Computed values

CaZnMnF6 [P-31c] by r2SCAN+U → volume of the conventional unit cell 234.4 Å³, number of formula units Z 2
La4 Mg1 [I4/mmm] by r2SCAN+rVV10 → unit cell volume 349.7 Å³, number of atoms in the cell 10, volume per atom 34.97 Å³
Ni2 Pt1 Ta1 [P4/mmm] by BLYP → unit cell volume 56.90 Å³, number of formula units Z 1
Ga1 Mg1 Pd4 Zn2 [Cmmm] by DFT-PBEsol (remark: doubtful: it relaxed to a cell whose proportions differ from the given one's by over 8%) → unit cell volume (Z = 6) 682.4 Å³, volume per atom 14.22 Å³
Li5Pt [P4/mmm] by WC → volume of the unit cell 98.06 Å³, number of atoms in the cell 6
In1 Sn1 [P63/mmc] by DFT-r2SCAN → volume of the conventional unit cell 115.9 Å³, number of formula units Z 2
NbMnNi2 [I4/mmm] by DFT-r2SCAN → volume of the unit cell 101.9 Å³, number of atoms in the cell 8
Mg6Pd8SbAs [P2/m] by DFT-r2SCAN → cell volume V 255.7 Å³, number of formula units Z 1, volume per atom 15.98 Å³
H2Si2C2O [P-3m1] by DFT-r2SCAN → volume of the unit cell (7 atoms) 69.58 Å³, volume per atom 9.940 Å³
Ba16 Cd1 I48 Mn7 [P-1] by r2SCAN+U+rVV10 → conventional cell volume (Z = 1) 2879 Å³, volume per atom 39.99 Å³
ScCrC2 [P63/mmc] by DFT-PBEsol → volume of the conventional unit cell 80.34 Å³, number of atoms in the cell 8, volume per atom 10.04 Å³
C4 Cr4 Mo2 Nb1 Zr1 [I4mm] by DFT-HSE06 → volume of the unit cell 270.5 Å³, number of atoms in the cell 24
Al4 Cu1 Ti1 [I4/mmm] by DFT-PBEsol → unit cell volume 218.6 Å³, number of formula units Z 2
Mo1 Si1 Tc2 [P42/mmc] by DFT-r2SCAN → volume of the conventional unit cell (Z = 2) 112.0 Å³
Ge4 Nb3 Ti1 Zr4 [I-42m] by MS-B86bl → volume of the unit cell (Z = 2) 442.7 Å³, volume per atom 18.44 Å³
Ag2 Ba1 Ga1 [R-3m] by SevenNet-l3i5 (machine-learned potential) → volume of the conventional unit cell (hexagonal axes, Z = 3) 326.4 Å³
Ga2 P1 Sb1 [P3m1] by MACE-MPA-0 (machine-learned potential) → conventional cell volume 102.0 Å³, number of formula units Z 1
Hf1 O8 Ti2 Zr1 [P-1] by MACE-MPA-0 (machine-learned potential) → volume of the conventional unit cell 141.6 Å³, number of atoms in the cell 12
O3-LiCoO2 by revPBE → volume of the conventional unit cell (hexagonal axes) 102.0 Å³, number of atoms in the cell 12, volume per atom 8.501 Å³
Cl1 O12 Sb4 Tl2 Y1 [R-3] by r2SCAN+rVV10 → conventional cell volume (hexagonal axes) 952.8 Å³, number of atoms in the cell 60, volume per atom 15.88 Å³
Cd1 Pb2 Se3 [P-3m1] by DFT-r2SCAN → unit-cell volume (Z = 1) 162.4 Å³, volume per atom 27.07 Å³
N2 Y1 Zr1 [C2/m] by DFT-PBEsol → unit cell volume (Z = 2) 102.8 Å³, volume per atom 12.85 Å³
Re1 S6 W2 [P-6m2] by r2SCAN+D3(BJ) → unit cell volume 166.3 Å³, number of formula units Z 1, volume per atom 18.47 Å³
Pt2AgZn [Pmmm] by SCAN → unit cell volume 59.52 Å³, number of atoms in the cell 4
As1 Ni1 Sc1 [F-43m] by DFT (LDA) → conventional cell volume (12 atoms) 185.4 Å³
H6 In1 Li1 Rb2 [Fm-3m] by DFT-PBEsol → unit cell volume 555.3 Å³, number of atoms in the cell 40, volume per atom 13.88 Å³
Al5 Nb1 [P6322] by PET-OMat-S (machine-learned potential) → volume of the unit cell 195.7 Å³, number of formula units Z 2
Au1 Bi1 Hf1 Te4 [P-3m1] by r2SCAN+rVV10 → cell volume V 874.4 Å³, number of atoms in the cell 28, volume per atom 31.23 Å³
NaSb [P21/c] by HSEsol → volume of the conventional unit cell 464.3 Å³, number of formula units Z 8, volume per atom 29.02 Å³
InCrO3 [Pnma] by DFT-r2SCAN → unit cell volume (20 atoms) 209.6 Å³
C16 Zr2Ni [I4/mcm] by r2SCAN0 → cell volume V 223.0 Å³, number of atoms in the cell 12, volume per atom 18.58 Å³
As1 B4 N2 P1 [Pm] by DFT-PBEsol → unit cell volume 71.68 Å³, number of atoms in the cell 8